Simulation summary

MS-PBEl gives the vanadium iron antimonide VFeSb in P63/mmc, #194 (remark: doubtful; other calculations of this phase find no net moment) a total magnetic moment of 1.46 μB/formula unit.